We ran r²SCAN on AgScGeO4 (space group I-4) and found that its frequency of the lowest Γ-point optical mode (negative values denote imaginary frequencies) is 61.97 cm⁻¹, its average high-frequency dielectric constant is 3.251, its long-wavelength refractive index n∞ averaged over polarisation directions is 1.803 and its birefringence (ne − no) is -0.032.
As measured, LaNbO4 (C2/c) has a refractive index of 2.2 (at 589 nm, greatest principal value). When lanthanum niobate (LaNbO4) (space group I41/a) is calculated with r²SCAN, the frequency of the lowest Γ-point optical mode (negative values denote imaginary frequencies) is 87.69 cm⁻¹, the average high-frequency dielectric constant is 4.328, the long-wavelength refractive index n∞ averaged over polarisation directions is 2.080 and the birefringence (ne − no) is -0.049.